Computed values

Task: estimate the r²SCAN+rVV10 shifted to the HSE06 gap result for TcTlCsBr6 [C2].
Answer: refractive index at 589 nm normal to the ab plane 2.09, a-axis refractive index at 589 nm 2.40 and nb(589 nm) 2.52

Q: What does r²SCAN+U+rVV10 shifted to the HSE06 gap give for Cr2LiRb3Br9 [P-3m1]?
A: The refractive index perpendicular to the c axis at 589 nm is 2.07 and the c-axis refractive index at 589 nm is 1.84.

Q: What does r²SCAN+U shifted to the HSE06 gap give for Cu2Mn3CrP6O24 [P1]?
A: The principal index of refraction at λ = 589 nm with vibration direction 8° from c is 2.14, the principal refractive index at 589 nm (axis close to the bc-plane normal) is 2.33 and the principal refractive index at 589 nm (29° from b) is 2.43.

Task: estimate the r²SCAN shifted to the HSE06 gap result for CuDy2Ge4O12 [P-1].
Answer: principal refractive index at 589 nm (34° from b) 1.71, principal index of refraction at λ = 589 nm with vibration direction 22° from c 1.78 and real part of the refractive index at 589 nm with the electric field 51° off the a axis 1.78